First-principles data

F₄GaV in #15
functional: r2SCAN+U
bulk-to-shear modulus ratio: 1.41
P-wave velocity V_P: 4.25 km s⁻¹
transverse sound velocity: 2.56 km s⁻¹
mean sound velocity v_m: 2.83 km s⁻¹
Θ_D: 352 K
amorphous limit of the lattice thermal conductivity: 0.91 W m-1 K-1

Pt₁₂Sc₃Ti in #123
functional: r2SCAN meta-GGA
interband imaginary permittivity ε″ at 0.5 eV: 21
interband imaginary permittivity ε″ at 0.75 eV: 24
interband imaginary permittivity ε″ at 1 eV: 23
interband imaginary permittivity ε″ at 1.25 eV: 27
interband imaginary permittivity ε″ at 1.5 eV: 31
interband imaginary permittivity ε″ at 2 eV: 32

Al₄La in #139
functional: r2SCAN meta-GGA
average on-site force constant of La: 69 N/m
average on-site force constant of Al: 103 N/m

InAlN2 in Pmc21, holes
functional: r2SCAN+SOC
thermoelectric power (TEP) at 900 K with doping of 1e+18 per cubic centimetre: 739 μV K⁻¹
thermoelectric power (TEP) at 900 K with doping of 1e+19 per cubic centimetre: 542 μV K⁻¹
thermoelectric power (TEP) at 900 K with doping of 1e+20 per cubic centimetre: 347 μV K⁻¹
thermoelectric power (TEP) at 900 K with doping of 1e+21 per cubic centimetre: 179 μV K⁻¹